Task: estimate the r2SCAN result for the 99Ru Mössbauer parameters of MnRuTaTi (F-43m).
Answer: ruthenium isomer shift referenced to metallic ruthenium 0.18 mm/s and ruthenium nuclear quadrupole coupling e²Qq 0.00 mm/s

Task: estimate the r2SCAN result for Mg3O8Ta2 (Cmce).
Answer: rms atomic displacement of magnesium per Cartesian direction at 0 K 0.050 Å, rms atomic displacement of tantalum per Cartesian direction at 0 K 0.029 Å and rms atomic displacement of oxygen per Cartesian direction at 0 K 0.055 Å

Task: estimate the r2SCAN result for GeMn3 (I4/mmm) (-1% biaxial strain in the (100) plane) (remark: not the ground state).
Answer: total magnetic moment per atom 2.34 μ_B/atom
Experimentally, unstrained GeMn3 (D0_22, I4/mmm) has a saturation moment per atom of 0.23 μB (298 K, composition Mn3.4Ge).

Q: What does r2SCAN give for Ba2SnZn3 (Fmmm)?
A: The bulk modulus K is 35 GPa.

Task: estimate the r²SCAN+U result for AlCoCu2O7Sr2 (Ima2).
Answer: dNN(Al–O) 1.82 Å, dNN(Co–O) 1.84 Å, dNN(Cu–O) 1.95 Å and dNN(Sr–O) 2.42 Å

Q: What does r2SCAN give for Al5CaPtRh (Imm2)?
A: The dNN(Rh–Al) is 2.37 Å, the dNN(Pt–Al) is 2.43 Å and the dNN(Ca–Pt) is 3.20 Å.

Task: estimate the HSE06 result for As4Hg2SiSn (I-4).
Answer: calculated electronic band gap 0.00 eV

Task: estimate the HSEsol result for an AsHgSbSr2(110) slab (Cmc2_1) (8.8 Å film).
Answer: calculated smallest direct gap 1.058 eV

Q: What does r2SCAN give for CaIn6Ir6 (Immm)?
A: The Drude plasma energy ħΩ_p is 3.79 eV, the RMS Fermi velocity is 3.68 ×10⁵ m/s, the product of electrical resistivity ρ and carrier mean free path λ is 14.9 ×10⁻¹⁶ Ω m², the ωp,min is 2.38 eV, the plasma frequency along the direction where it is highest is 5.60 eV and the product of bulk resistivity and mean free path (ρ0λ) along the optimal axis is 8.33 ×10⁻¹⁶ Ω m².

Q: What does r²SCAN with HSE06 band edges give for a v_Si center in β-iron disilicide (site 16g at 0.13 0.23 0.45) (remark: further charges may be stable)?
A: The (-1/-2) thermodynamic transition level above the valence band edge is 0.69 eV, the (-1/-2) thermodynamic transition level below the conduction band edge is 0.91 eV, the (-2/-3) thermodynamic transition level above the valence band edge is 0.91 eV, the (-2/-3) thermodynamic transition level below the conduction band edge is 0.68 eV, the (-3/-4) thermodynamic transition level above the valence band edge is 0.92 eV and the (-3/-4) thermodynamic transition level below the conduction band edge is 0.67 eV.

Task: estimate the r2SCAN result for Au9Ca3Cu2 (Immm).
Answer: Ca 3d partial density of states at the Fermi level per eV per Ca atom 0.19, Cu 3d partial density of states at the Fermi level per eV per Cu atom 0.074 and Au 5d partial density of states at the Fermi level per eV per Au atom 0.048

Task: estimate the r²SCAN+rVV10 result for C10H15N3O5 (P2_1).
Answer: dNN(H–O) 0.98 Å, dNN(H–N) 1.01 Å, dNN(C–H) 1.08 Å, dNN(C–O) 1.25 Å, dNN(C–N) 1.33 Å and NN C–C separation 1.36 Å